{"compound": "KTa(BO3)2", "space_group": "R-3", "system": "species: B2O3", "method": "r2SCAN", "energy to give off solid B2O3 [eV per formula unit of B₂O₃]": 0.24, "first-step weight loss due to B2O3 release [%]": 13.7}